monoclinic Li3VCl6 (space group C2, monoclinic) by HSE06 hybrid DFT => calculated E_gap 2.92 eV
monoclinic HfVSe2Te2 (space group Cm, monoclinic) by HISS => calculated E_gap 0.00 eV
tetragonal FeCo5Ga2 (space group I4/mmm, tetragonal) by r2SCAN meta-GGA => compression modulus 180 GPa
monoclinic ZrTiVS6 (space group Cm, monoclinic), at the lattice parameters of ZrTiVSe6 by rVV10 => net magnetic moment μ 0.11 μB/atom
stannite Cu2CdSiTe4, 300 K by r²SCAN+rVV10 => 3rd-order/2nd-order force ratio in percent for thermal displacements with classical statistics 21, percentage contribution of four-phonon processes to the scattering of heat-carrying phonons 18, percentage of lattice thermal conductivity from wave-like tunnelling 2
monoclinic FeSnF6 (space group C2/m, monoclinic) by HSE06 hybrid DFT => maximum absolute local magnetic moment on Fe (atomic-sphere integration) 3.47 μ_B
zircon-type ZrSiO4, La–N complex (La_Zr–N_O) by PBE0 (remark: La_Zr–N_O(+3) may not be converged; the host may rearrange around La_Zr–N_O(+3)) => (3+/+) CTL above the VBM 1.71 eV
trigonal RbKPuBr6 (space group P-31c, trigonal) by r²SCAN+rVV10 => magnetization 0.13 T